Calculated properties

Compound; Space group; System; Theory; 3D migration barrier [eV]
Al7GaN8; Cm, monoclinic; vacancy-mediated N self-diffusion, ion charge: -3, path: the easiest that leads in all three directions; r²SCAN on a learned potential's paths; 3.38